- MgZr₅N₆ [C2/m]: DFT-r2SCAN daylight transmittance of a 10 nm film 70 %, bandwidth of hyperbolic dispersion 0.00 eV, mean imaginary dielectric constant ε₂ due to interband transitions at wavelengths of 800 to 2500 nm 24